Task: estimate the MACE-MPA-0 (machine-learned potential) result for orthorhombic Ti2Ni3 intermetallic [Cmcm].
Answer: volume of the unit cell (Z = 4) 258.0 Å³